We ran r²SCAN+rVV10 with HSE06 band edges on Pm-3m ScAl3(100) on C2/c LaNbO4(010) (remark: this method failed a lab check: a barrier's change between two metals on one substrate) and found that its n-type barrier height is 0.53 eV and its p-type barrier height is 4.73 eV.

We ran r²SCAN on cubic Rb2Sr2C3O9 (No. 199) (remark: signs depend on the cell's orientation) and found that its piezoelectric coefficient e14 is -0.04 C/m².